Ge$_{\mathrm{O}}$ in zircon-type VScO$_{4}$ (1 out of 24) was studied in MS0 (remark: doubtful: it includes the strain energy of another functional's geometry), where its substitution energy equals 6.82 eV.
Al$_{\mathrm{Co}}$ in Pd$_{3}$CoSi$_{4}$ in Pm (1 out of 4) was studied in MACE-MPA-0 (machine-learned potential), where its substitution energy equals 1.37 eV.
Within DFT (PBEsol), Co$_{\mathrm{Si}}$ (site 5 of 13) in Sn$_{3}$Si$_{13}$ in Cm (1 out of 26) (remark: doubtful: it relaxed to a cell whose proportions differ from the given one's by over 8%) is found to have a substitution energy of 1.05 eV.
Within TM, Sn$_{\mathrm{In}}$ in a sheet of InS (1 out of 18) (remark: doubtful: it includes the strain energy of another functional's geometry) is found to have a substitution energy of 1.31 eV.
I$_{\mathrm{Se}}$ in MoNbS$_{3}$Se in P1 (1 out of 6) was studied in rev-vdW-DF2 (remark: doubtful: it includes the strain energy of another functional's geometry), where its substitution energy equals 0.04 eV.
Within DFT (PBEsol), Re$_{\mathrm{Mo}}$ in Pt$_{3}$Mo in P4/mmm (1 out of 9) (remark: doubtful) is found to have a substitution energy of 0.44 eV.
Nb$_{\mathrm{V}}$ in V$_{2}$TiHfGe$_{2}$ in I4mm (1 out of 10) was studied in r2SCAN+SOC (remark: doubtful: it includes the strain energy of another functional's geometry), where its substitution energy equals 0.07 eV.
Within r2SCAN+D3(BJ)-ATM+SOC, Si substituting for Ga in In3GaP2Sb2 in P1 (1 in 4) (remark: doubtful: it includes the strain energy of another functional's geometry) is found to have a substitution energy of 1.28 eV.
Within r2SCAN-L, Pb$_{\mathrm{Nb}}$ in MoNbN in P3m1 (1 out of 9) (remark: doubtful: it includes the strain energy of another functional's geometry) is found to have a substitution energy of 3.45 eV.
Within AM05, Cs$_{\mathrm{K}}$ (next to 6 Br) in K$_{5}$HBr$_{4}$ in I4/mmm (1 out of 15) is found to have a substitution energy of -0.01 eV.
Pb$_{\mathrm{In}}$ (site 6 of 6) in In$_{3}$P$_{2}$Sb in Cm (1 out of 18) was studied in rMS-RPBEl (remark: doubtful: it includes the strain energy of another functional's geometry), where its substitution energy equals 1.03 eV.
Zn$_{\mathrm{Ni}}$ in AgNiTi in I4mm (1 out of 9) was studied in hybrid DFT (HSE06), where its substitution energy equals 0.63 eV.
W$_{\mathrm{Ti}}$ in RhTiAs in P31m (1 out of 9) was studied in hybrid DFT (HSE06), where its substitution energy equals 2.46 eV.
Within DFT (PBEsol), Ge$_{\mathrm{Al}}$ in AlPd$_{2}$La$_{5}$ in Fmmm (1 out of 4) is found to have a substitution energy of -1.20 eV.
Within hybrid DFT (HSE06), Se$_{\mathrm{N}}$ in AlTi$_{2}$N MAX phase (1 out of 8) is found to have a substitution energy of 5.04 eV.
K$_{\mathrm{Ba}}$ in CuCa$_{2}$SrBa in P2/m (1 out of 6) was studied in PET-OMat-S (machine-learned potential), where its substitution energy equals 0.23 eV.
Sb substituting for Ge (8-fold site) in Pd25Ge9 in P-3 (1 in 9) was studied in OFR2 (remark: doubtful: it includes the strain energy of another functional's geometry), where its substitution energy equals 0.34 eV.
Within hybrid DFT (HSE06), Zr substituting for Ti in TiAlN in I-4m2 (1 in 10) is found to have a substitution energy of -0.12 eV.
Within DFT (r2SCAN), Bi$_{\mathrm{Te}}$ in Sn$_{3}$Te$_{2}$S$_{2}$ in P$\bar{1}$ (1 out of 10) is found to have a substitution energy of 0.73 eV.
Au substituting for Ni (site 1 of 2) in CaNi4O8 in R-3m (1 in 8) was studied in DFT-LDA (remark: doubtful: it includes the strain energy of another functional's geometry), where its substitution energy equals 4.72 eV.
Within AM05, Ag$_{\mathrm{Pt}}$ in PtBaSi$_{3}$ in I4mm (1 out of 5) (remark: doubtful: it includes the strain energy of another functional's geometry) is found to have a substitution energy of 2.01 eV.
Pd$_{\mathrm{Ag}}$ in InAgY$_{4}$ in P4/mmm (1 out of 4) was studied in DFT (PBEsol), where its substitution energy equals -0.90 eV.
As$_{\mathrm{Ta}}$ in 2H-TaSe$_{2}$ (1 out of 8) was studied in HSE06+D3(BJ) (remark: doubtful: it includes the strain energy of another functional's geometry), where its substitution energy equals 3.71 eV.
Vanadium incorporated on the U sublattice in UCs$_{2}$O$_{4}$ in I4/mmm (1 out of 5) was studied in DFT (r2SCAN), where its substitution energy equals 5.60 eV.